Calculated properties

HSE06 hybrid DFT gives Si<sub>Hf</sub>–Ga<sub>Hf</sub> in ordered Hf<sub>0.5</sub>Zr<sub>0.5</sub>O<sub>2</sub> in Pc, monoclinic (ordered alloy) (remark: some electrons of Ga_Hf–Si_Hf(-3) may be the host's own; some electrons of Ga_Hf(-3) may be the host's own; the host may rearrange around Ga_Hf(-3); some electrons of Si_Hf(-2) may be the host's own) an association energy for Fermi level at the conduction band minimum (positive if bound) of -0.36 eV. HSE06 hybrid DFT gives a random alloy of GdV<sub>0.875</sub>Al<sub>0.125</sub>O<sub>3</sub> in Pnma, orthorhombic a theoretical energy band gap of 2.32 eV. r2SCAN meta-GGA gives CrN<sub>6</sub>NbW<sub>4</sub> in P-6m2, hexagonal (AFM, alternating (10-10) planes) a total magnetic moment per atom of 0.00 μ_B/atom. GAM predicts that At<sub>2</sub>Zn in P6<sub>3</sub>mc, hexagonal (remark: doubtful: it includes the strain energy of another functional's geometry) has a ΔH<sub>f</sub> of -0.43 eV/atom.